DFT results

Formula & Symmetry & Functional & Remark & Result \\
\hline
ScGe & Cmcm & BEEF-vdW & - & unit cell volume (8 atoms) 154.6 Å³ \\
1T-tantalum disulfide & P$\bar{3}$m1 & r2SCAN+rVV10 & - & cell volume 58.38 Å³; number of atoms in the cell 3 \\
orthorhombic TiO(CO$_3$) & Pbca & r2SCAN+rVV10 & - & unit cell volume (48 atoms) 492.0 Å³ \\
rhombohedral Zr$_4$Se$_7$S & R3m & GFN1-xTB (tight binding) & - & unit cell volume (hexagonal axes) 939.1 Å³; number of formula units Z 3 \\
orthorhombic calcium tin antimonide (Ca$_2$SnSb$_2$) & Immm & DFT-PBEsol & - & cell volume V (Z = 2) 284.8 Å³ \\
orthorhombic europium palladium platinum germanide (Eu$_2$PdPtGe$_6$) & Amm2 & MACE-MPA-0 (machine-learned potential) & - & conventional cell volume (Z = 2) 415.2 Å³; volume per atom 20.76 Å³ \\
monoclinic lithium cerium protactinium selenide (Li$_3$Ce$_2$PaSe$_6$) & C2/m & DFT (r2SCAN) & - & unit-cell volume 601.9 Å³; number of formula units Z 2; volume per atom 25.08 Å³ \\
triclinic Ag$_7$Cu$_2$ intermetallic & P$\bar{1}$ & MACE-MPA-0 (machine-learned potential) & doubtful: it relaxed to a cell whose proportions differ from the given one's by over 8% & unit cell volume (9 atoms) 151.3 Å³ \\
tetragonal PtPd$_4$Ni$_4$ intermetallic & I4/mmm & EAM (force field) & - & cell volume (18 atoms) 236.4 Å³ \\
tetragonal BaHfZn$_2$ intermetallic & P4/mmm & DFT-PBE & - & volume of the unit cell (4 atoms) 97.65 Å³ \\
tetragonal magnesium copper gallium selenide (Mg$_2$CuGaSe$_4$) & I$\bar{4}$2m & PET-OMat-S (machine-learned potential) & - & unit cell volume 395.1 Å³; number of formula units Z 2; volume per atom 24.69 Å³ \\
monoclinic C$_{16}$H$_{12}$CdCl$_2$N$_4$O$_2$ & C2/c & r2SCAN+rVV10 & - & unit cell volume 1573 Å³; number of atoms in the cell 148 \\
monoclinic titanium disilicide & P2$_1$/m & SG4 & - & unit-cell volume (6 atoms) 83.14 Å³; volume per atom 13.86 Å³ \\
tetragonal Ta$_6$ZnAu intermetallic & P4/mmm & DFT-PBEsol & - & conventional cell volume (Z = 2) 272.8 Å³ \\
trigonal mercury palladium platinum telluride (Hg$_2$PdPtTe$_4$) & P$\bar{3}$m1 & DFT (r2SCAN) & - & unit cell volume (8 atoms) 232.0 Å³ \\
orthorhombic potassium yttrium zirconium oxide (KYZrO$_4$) & Pmmn & DFT (r2SCAN) & - & conventional cell volume 493.9 Å³; number of atoms in the cell 28 \\
monoclinic LaPoI & P2$_1$/c & DFT (r2SCAN) & - & volume of the conventional unit cell (12 atoms) 507.7 Å³ \\
Ta2Pt & P4/nmm & DFT-PBEsol & - & unit cell volume (6 atoms) 101.0 Å³ \\
orthorhombic Ba$_2$BiSbO$_4$Cl$_2$ & Amm2 & WC & - & unit cell volume (20 atoms) 419.9 Å³ \\
tetragonal lanthanum nickel platinum silicide (La$_2$NiPt$_4$Si$_3$) & P$\bar{4}$m2 & DFT (r2SCAN) & - & unit cell volume (Z = 1) 181.5 Å³; volume per atom 18.15 Å³ \\
tetragonal potassium lithium cadmium sulfide (K$_4$Li$_6$Cd$_2$S$_7$) & I$\bar{4}$m2 & r2SCAN+rVV10 & - & cell volume 796.9 Å³; number of formula units Z 2 \\
trigonal niobium tungsten ruthenium carbide (Nb$_2$WRuC$_4$) & P3m1 & r2SCAN+SOC & - & unit cell volume 86.46 Å³; number of atoms in the cell 8; volume per atom 10.81 Å³ \\
monoclinic vanadium sulfide (V$_4$S$_5$) & C2/m & DFT (r2SCAN) & - & volume of the conventional unit cell 631.4 Å³; number of atoms in the cell 36 \\
cubic VCo intermetallic & Pm$\bar{3}$m & PET-OMat-S (machine-learned potential) & - & unit cell volume 24.35 Å³; number of formula units Z 1 \\